Simulation summary

1. V2MoSe6 (space group P63/mmc): r²SCAN+rVV10 unit-cell volume (Z = 2) 370.8 Å³
2. Pt2CuZn (space group Cmmm): r²SCAN unit cell volume (8 atoms) 110.2 Å³
3. SrCaNH (space group R3m): r²SCAN-L conventional cell volume (hexagonal axes) 212.1 Å³, number of atoms in the cell 12
4. Mg8AgIn2 (space group P4/mmm): r²SCAN cell volume V (Z = 1) 245.9 Å³, volume per atom 22.35 Å³